At the PET-OMat-S (machine-learned potential) level, YAl3N4 in Cmmm shows a unit cell volume (16 atoms) of 161.7 Å³ and a volume per atom of 10.10 Å³.
At the r²SCAN level, AuAlSe2 in I-42d shows a unit cell volume (Z = 4) of 387.4 Å³.
According to r2SCAN+rVV10, AsO2 in Pnma has a unit cell volume (24 atoms) of 320.9 Å³.
At the r2SCAN+rVV10 level, Rb3LiNp2S6 in C2/m shows a unit cell volume of 646.8 Å³ and a number of formula units Z of 2.
According to PBEsol, HfTiO2 in P321 has a unit cell volume of 134.2 Å³ and a number of atoms in the cell of 12.
According to HSE06, CuBSe2 in C2/m has a unit cell volume of 304.2 Å³ and a number of formula units Z of 4.
According to PBE, WMo in Cmmm has a unit cell volume of 63.77 Å³, a number of formula units Z of 2 and a volume per atom of 15.94 Å³.
According to PET-MAD-S 1.6 (machine-learned potential), Y3PbC in Pm-3m has a unit cell volume (5 atoms) of 118.6 Å³.